First-principles data

Compound & Space group & Theory & Volume [Å³/atom] \\
\hline
La₄CoZn₃ & P4/mmm & r²SCAN & 25.6 \\
NaY(SO₄)₂ & P2₁/m & r²SCAN & 12.7 \\
SrCa₃Pd & Pm3̄m & r²SCAN & 38.1 \\
MoZn3Ga3 & R-3m & r²SCAN+SOC & 15.9 \\